Within PET-OMat-S (machine-learned potential), Co<sub>2</sub>Pd (I4/mmm, No. 139) is found to have a unit cell volume of 74.72 Å³ and a number of atoms in the cell of 6.

BO<sub>3</sub>Sb (P2<sub>1</sub>/c, No. 14) was studied in DFT-r2SCAN, where its unit cell volume (Z = 4) equals 287.6 Å³ and its volume per atom equals 14.38 Å³.

Within DFT-PBEsol, Co<sub>7</sub>Ru (Pmmm, No. 47) is found to have a unit cell volume (8 atoms) of 86.29 Å³ and a volume per atom of 10.79 Å³.

Ga<sub>4</sub>Se<sub>3</sub>Te (P3m1, No. 156) was studied in PET-OMAD-S+D3(BJ) (machine-learned potential), where its unit cell volume equals 192.9 Å³, its number of formula units Z equals 1 and its volume per atom equals 24.11 Å³.

Pt2Mo-type VNi2 (Immm) was studied in HSE12s, where its unit cell volume equals 65.34 Å³ and its number of formula units Z equals 2.

Within DFT-PBEsol, C<sub>4</sub>Cu<sub>4</sub>Lu<sub>3</sub>Y (Pmm2, No. 25) is found to have a unit cell volume of 176.2 Å³, a number of atoms in the cell of 12 and a volume per atom of 14.68 Å³.

Within rev-vdW-DF2, ammonium bromide phase IV is found to have a unit cell volume (6 atoms) of 64.26 Å³ and a volume per atom of 10.71 Å³.

Cr2ZnN (Cmcm) was studied in DFT-PBEsol, where its unit cell volume equals 168.2 Å³ and its number of formula units Z equals 4.

Within DFT-r2SCAN, CoFe<sub>3</sub>Pt<sub>2</sub> (C2/m, No. 12) is found to have a unit cell volume (Z = 2) of 158.7 Å³ and a volume per atom of 13.23 Å³.

RbKNa2S2 (P4mm) was studied in DFT-r2SCAN, where its unit cell volume equals 161.1 Å³ and its number of formula units Z equals 1.

Within r2SCAN+rVV10, BeGaI<sub>3</sub> (Ama2, No. 40) is found to have a unit cell volume of 692.8 Å³ and a number of atoms in the cell of 20.

Within r2SCAN+rVV10, RbSbF6 (R-3) is found to have a unit cell volume (hexagonal axes) of 367.9 Å³ and a number of formula units Z of 3.

Within rVV10, W2CrSe4Te2 (P3m1) (remark: not the ground state; doubtful) is found to have a unit cell volume (9 atoms) of 207.7 Å³.

TaP (I41md) was studied in PET-OMat-S (machine-learned potential), where its unit cell volume (Z = 4) equals 127.5 Å³ and its volume per atom equals 15.94 Å³.

Within DFT-r2SCAN, GeNiTe (P2<sub>1</sub>/c, No. 14) is found to have a unit cell volume (Z = 4) of 228.7 Å³ and a volume per atom of 19.06 Å³.

Be<sub>3</sub>CoMo<sub>2</sub> (P6<sub>3</sub>/mmc, No. 194) was studied in DFT-r2SCAN, where its unit cell volume (Z = 2) equals 128.8 Å³.

Within DFT (LDA), CsK3AuCl3 (Pm-3m) is found to have a unit cell volume of 260.1 Å³ and a number of formula units Z of 1.

GaY<sub>6</sub>Zn<sub>5</sub> (Cmmm, No. 65) was studied in DFT-r2SCAN, where its unit cell volume (Z = 2) equals 544.1 Å³.

Within DFT-HSE06, BeHg<sub>4</sub>SSe<sub>4</sub> (R3m, No. 160) is found to have a unit cell volume (hexagonal axes) of 785.6 Å³, a number of formula units Z of 3 and a volume per atom of 26.19 Å³.

Within PET-OMAD-S (machine-learned potential), rock-salt scandium monosulphide is found to have a unit cell volume of 136.2 Å³ and a number of formula units Z of 4.

LaLiNiSi (F-43m, No. 216) was studied in MACE-MPA-0 (machine-learned potential), where its unit cell volume (16 atoms) equals 275.0 Å³.

Within DFT-r2SCAN, BiO<sub>6</sub>OsTi (P312, No. 149) is found to have a unit cell volume of 115.0 Å³ and a number of formula units Z of 1.

tin monocarbide (SnC) (P3m1, No. 156) was studied in MACE-MPA-0 (machine-learned potential), where its unit cell volume (Z = 5) equals 161.6 Å³.

Within DFT-PBE, GaN<sub>2</sub>Sc (P3m1, No. 156) is found to have a unit cell volume (4 atoms) of 53.12 Å³.

Within r2SCAN+rVV10, ZnInAlS4 (P21/m) is found to have a unit cell volume of 298.3 Å³, a number of atoms in the cell of 14 and a volume per atom of 21.31 Å³.

Within DFT-PBEsol, Au3In (Pmmn) is found to have a unit cell volume of 143.2 Å³ and a number of atoms in the cell of 8.

Hg5ZnS3Se3 (P3m1) was studied in N12, where its unit cell volume (Z = 1) equals 317.5 Å³.

Within DFT-PBEsol, AlMnNiRu (F-43m, No. 216) is found to have a unit cell volume (Z = 4) of 198.6 Å³ and a volume per atom of 12.41 Å³.

inverse perovskite InLu<sub>3</sub>N was studied in SevenNet-l3i5 (machine-learned potential), where its unit cell volume (Z = 1) equals 102.9 Å³.

Within DFT-HSE06, Br<sub>5</sub>ClCs<sub>2</sub>Ru (I4mm, No. 107) is found to have a unit cell volume (18 atoms) of 648.9 Å³ and a volume per atom of 36.05 Å³.

Within DFT-PBEsol, GaYZn<sub>4</sub> (Cmmm, No. 65) is found to have a unit cell volume of 198.9 Å³ and a number of atoms in the cell of 12.

FMgNbO<sub>3</sub> (Pc, No. 7) was studied in DFT-r2SCAN, where its unit cell volume equals 136.8 Å³, its number of atoms in the cell equals 12 and its volume per atom equals 11.40 Å³.